First-principles data

Crystal & Symmetry & Functional & Remark & Net moment [μB/formula unit] \\
\hline
ditungsten boride (W2B) & No. 87 & DFT (r2SCAN) & - & 0.00 \\
Sc4GeTe3 & No. 221 & r²SCAN+rVV10 & - & 0.00 \\
UVB4 & No. 55 & DFT (r2SCAN) & - & 0.00 \\
RbTaB2O6 & Ima2 & DFT (r2SCAN) & - & 0.00 \\
V8MoCr2 & C2/m & DFT (r2SCAN) & - & 0.00 \\
MnBiSe2Br & Pnma & DFT-PBEsol & not the ground state & 5.0 \\
Ba3TiS5 & I4/mcm & DFT (r2SCAN) & - & 0.00 \\
AgCoF3 & No. 167 & r²SCAN+U & - & 0.00 \\
CuAu-type NiPt & - & hybrid DFT (HSE06) & - & 1.45 \\
YGa3 & No. 221 & DFT (r2SCAN) & - & 0.00 \\
Mn2CrO6 & P-31m & r²SCAN+U & - & 2.00 \\
V3MoO6 & No. 146 & r²SCAN+U & - & 0.00 \\
Sr2ZnCoO2Se2 & No. 156 & DFT (r2SCAN) & - & 0.00 \\
La5Pt2 & No. 15 & DFT (r2SCAN) & - & 0.49 \\
MnCrF5 & No. 15 & r²SCAN+U & the magnetic order is undecided & 8.00 \\
double perovskite Ba2MgTeO6 & - & DFT (r2SCAN) & - & 0.00 \\
Sr2NiO4 & Fd-3m & hybrid DFT (HSE06) & - & 4.00 \\
quadruple perovskite CeCu3Mn4O12 & - & DFT (r2SCAN) & - & 11.0 \\
layered Li2MnO3 & C2/m & LDA+U & - & 0.00 \\
CaAu5 & P6/mmm & DFT (r2SCAN) & - & 0.00 \\
LiZr2Rh2AgSn2 & R3m & r²SCAN+rVV10 & - & 0.00 \\
NaTlZn2F6 & P4/mmm & r²SCAN+rVV10 & - & 0.00 \\
In4SiS4 & No. 82 & r²SCAN+rVV10 & - & 0.00 \\
LiMnF4 & No. 14 & HISS & other calculations of this phase find no net moment & 4.00 \\
TiW3B4 & Pmm2 & DFT (r2SCAN) & - & 0.00 \\
A15 Ta3Sn & - & DFT (r2SCAN) & - & 0.00 \\
silver chromium diselenide (AgCrSe2) & No. 160 & DFT-PBEsol & other calculations of this phase find no net moment & 3.0 \\
LaIrSbO6 & No. 149 & LAK & - & 1.00 \\
Fe2TeS6 & No. 136 & rSCAN & another spin order may be lower & 6.02 \\
VWSn & Cmcm & DFT (r2SCAN) & - & 1.25 \\
SrSn3Te4 & No. 123 & r²SCAN+rVV10 & - & 0.00 \\
CaMn2Bi2 & No. 11 & DFT-PBEsol & not the ground state & 6.74 \\